First-principles data

Task: estimate the r2SCAN result for Ni$_2$FeS$_4$ in C2/m (remark: doubtful; another spin order may be lower).
Answer: total spin moment 1.90 μB/formula unit

Q: What does r2SCAN give for PtPdMn$_4$ in P4/mmm?
A: The total spin moment is 0.00 μB/formula unit.

Q: What does r2SCANh give for Cu4TiTeSe3 in R3m?
A: The total spin moment is 0.00 μB/formula unit.

Task: estimate the r2SCAN result for Pd$_2$CoTi in P4/mmm.
Answer: total spin moment 0.8 μB/formula unit

Q: What does PBEsol give for SnPtCe in Pnma?
A: The total spin moment is 0.25 μB/formula unit.

Q: What does PBEsol give for NiMo$_3$V$_4$ in P4/mmm?
A: The total spin moment is 0.48 μB/formula unit.

Q: What does r2SCAN give for Ir3Zn in Pm-3m?
A: The total spin moment is 0.00 μB/formula unit.

Task: estimate the HSE06 result for olivine-type GaYCaO$_4$.
Answer: total spin moment 0.00 μB/formula unit